| Formula | Symmetry | Functional | Result |
|---|---|---|---|
| RhMgSb | #62 | r2SCAN | mean interband ε2 from 800 to 2500 nm 27 |
| NiMgAs<sub>2</sub>O<sub>7</sub> | #14 | r2SCAN+U | mean electron effective mass 0.47 m_e |
| C<sub>9</sub>H<sub>9</sub>CuNO<sub>2</sub>S | #2 | HSE06 | theoretical least direct gap 2.71 eV |
| Ni<sub>4</sub>NbHf<sub>2</sub>Ge<sub>4</sub> | #71 | r2SCAN | volume 14.4 Å³/atom |